Computed values

At the r2SCAN+rVV10 level, β-krypton difluoride (space group No. 136) shows a calculated band gap of 3.27 eV.
At the DFT (PBEsol) level, Al2 In2 P1 Sb3 (space group No. 115) shows a calculated band gap of 0.40 eV.
According to HSE06 hybrid DFT, Tl4Sn5Sb8Se24 (space group C2/m) has a calculated band gap of 0.06 eV.
At the DFT (PBEsol) level, Mg2 O1 S1 (space group No. 59) shows a calculated band gap of 3.19 eV.
According to r2SCAN+rVV10, Ba2 La1 S3 (space group No. 12) has a calculated band gap of 0.00 eV.
According to DFT (PBEsol), Au1 Mo1 Nb1 V1 (space group No. 129) has a calculated band gap of 0.00 eV.
According to HSE06 hybrid DFT, Cs1 Cu1 F5 Ni1 (space group No. 74) has a calculated band gap of 4.05 eV.
At the DD-r2SCANH with spin-orbit coupling level, Cu2 Te4 Tl2 Zr1 (space group No. 21) shows a calculated band gap of 0.92 eV.
At the HSEsol level, a (010) film of Co2 La1 Zn5 (approximately 7 Å thick, indexed in the ordered unit cell, with Cd on the outermost Zn sites) shows a calculated band gap of 0.00 eV.
According to HSE06 hybrid DFT, RbMnScS3 (space group Cmcm) has a calculated band gap of 2.80 eV.
At the DFT (PBEsol) level, ZnSeO3 (space group Pbca) shows a calculated band gap of 4.10 eV.
According to mBEEF, CuAl2-type Ta2Ni (space group No. 140) has a calculated band gap of 0.00 eV. In experiments on it, the band gap is 0 eV (C16, a metal, no gap).
According to HSE06 hybrid DFT, O8 Pt1 Zn6 (space group No. 12) has a calculated band gap of 2.72 eV.
According to HSE06 hybrid DFT, chalcopyrite beryllium silicon nitride has a calculated band gap of 4.88 eV.
According to r2SCAN+rVV10, Cr2 Mn1 O8 (space group No. 147) has a calculated band gap of 1.77 eV.
According to TASK, Cs2 K1 Na3 Rb2 S4 (space group No. 42) has a calculated band gap of 4.97 eV.
At the HSE06 hybrid DFT level, Cd2 In1 Li1 S4 (space group No. 121) shows a calculated band gap of 2.71 eV.
At the HSE06 hybrid DFT level, a random alloy of Cu2ZnGe0.25Sn0.75S4 (space group I-42m) shows a calculated band gap of 1.26 eV.
According to HSE06 hybrid DFT, O2 Rb1 Sb1 (space group No. 15) has a calculated band gap of 3.22 eV.
According to HSE06 hybrid DFT, Fe1 La1 N2 (space group No. 152) has a calculated band gap of 2.49 eV.
At the r2SCAN meta-GGA level, C49 titanium disilicide (space group No. 63) shows a calculated band gap of 0.00 eV. Experiment gives it a band gap of 0 eV (C49, metallic, no gap).
At the r2SCAN meta-GGA level, As1 S3 Y4 (space group No. 221) shows a calculated band gap of 0.00 eV.
According to BEEF-vdW, Br2 F4 Mo1 Rb2 (space group No. 139) has a calculated band gap of 0.53 eV.
According to evGW0, Mg1 Nb2 O4 (space group No. 58) has a calculated band gap of 2.33 eV.
At the optB86b-vdW level, cubic vanadium monoxide shows a calculated band gap of 0.00 eV.
At the r2SCAN meta-GGA level, Na2Cr2SbS6 (space group C2/m) shows a calculated band gap of 0.41 eV.
At the r2SCAN+D4 level, B4 Ga2 N3 P3 (space group No. 21) shows a calculated band gap of 0.61 eV.
According to r2SCAN+rVV10, CsCl-type MnRh has a calculated band gap of 0.00 eV.
At the r2SCAN+U level, In2 Mn1 O8 Sb1 (space group No. 65) shows a calculated band gap of 0.00 eV.
According to DD-r2SCANH, C1 K2 P2 (space group No. 139) has a calculated band gap of 3.22 eV.
According to r2SCAN+U, Fe3O4 (space group Imma) has a calculated band gap of 0.46 eV.
According to r2SCAN+D4, Au1 Pt1 Te4 (space group No. 164) has a calculated band gap of 0.00 eV.